O4 Pt1 S1 [Ibam] by r²SCAN+rVV10 => calculated least direct gap 1.74 eV, calculated band gap with spin-orbit coupling 1.59 eV
RbBiHgF6 [P312] by DFT-HSE06 => calculated least direct gap 4.97 eV, calculated band gap with spin-orbit coupling 4.73 eV, calculated least direct gap with spin-orbit coupling 4.73 eV
Tutton salt Tl2Mn(SeO4)2·6H2O by DFT-HSE06 => calculated least direct gap 4.37 eV, calculated band gap with spin-orbit coupling 4.22 eV
H2 O7 P2 Yb1 [C2/c] by DFT-HSE06 => calculated least direct gap 2.43 eV, calculated band gap with spin-orbit coupling 1.80 eV, calculated least direct gap with spin-orbit coupling 1.80 eV